compound, symmetry, method, remark, spin contribution to the Mn magnetic moment [μ_B], observed
MnCsBr3, "P63/mmc, No. 194", revPBE+D3, D3 may have made this false, 4.38, "ordered moment = 3.5 μB (CsNiCl3 type, for Mn, 4.5 K)"
half-Heusler SnIrMn, -, PBE0, -, 4.19, -